When the (100) facet of Tl₂PdSe₂ (space group Pbam) (Tl-terminated, with Se and Pd beneath) is calculated with r2SCAN+rVV10, the displacement of surface thallium atoms away from the middle of the slab is 0.18 Å. We ran r2SCAN on the (102) surface of BaAlGeF (space group P4/nmm) (ending in AlF over BaGe) and found that its displacement of surface aluminum atoms away from the middle of the slab is -0.29 Å and its displacement of surface fluorine atoms away from the middle of the slab is 0.02 Å.